Co2GeTi (Fm-3m) by r2SCAN meta-GGA (remark: not an altermagnet) => spin polarisation of a current along its best direction 0.00 %, largest altermagnetic splitting 0.00 eV, mean altermagnetic splitting 0.000 eV
Fe2O(AsO4) (P2/c) by r2SCAN+U => spin polarisation of a current along its best direction 0.00 %, largest altermagnetic splitting 0.00 eV, mean altermagnetic splitting 0.000 eV, lead of the best altermagnetic order over the best other 0.0 meV per magnetic atom
B2 iron monosilicide by r2SCAN meta-GGA (remark: not an altermagnet) => spin polarisation of a current along its best direction 0.00 %, largest altermagnetic splitting 0.00 eV, mean altermagnetic splitting 0.000 eV
Cd2MnO4 (Pbam) by r2SCAN+U (remark: not an altermagnet, but too close in energy to one to be ranked) => spin polarisation of a current along its best direction 0.00 %, largest altermagnetic splitting 0.00 eV, mean altermagnetic splitting 0.000 eV